DFT results

Task: estimate the DFT (r2SCAN) result for the V-Ni-Ru compound V₂Ni₅Ru (space group Pbam).
Answer: convex hull distance ΔE_hull 14 meV/atom, cohesive energy per atom 5.07 eV per atom, DOS at E_F 0.41 per eV per atom, bare linear specific-heat coefficient γ_b 7.68 mJ/(mol K²) and density ρ 9.11 g/cm^3